DFT results

We ran r2SCAN on Na9Li4Fe3Zr3Ti5O27 in P3 and found that its energy lowering from the most stable collinear to a non-collinear spin structure is 20.4 meV per magnetic atom, its energy gain of noncollinear order at fixed geometry is 30.9 meV per magnetic atom, its noncoplanar energy gain ΔE vs. the lowest collinear or coplanar spin arrangement is 0.0 meV per magnetic atom, its E(trial's own order) − E(lowest order found, collinear or not) is 20.4 meV per magnetic atom, its angle between the closest noncollinear magnetic moments is 120 ° and its net magnetization per magnetic atom after relaxation of the spin directions is 0.00 μB.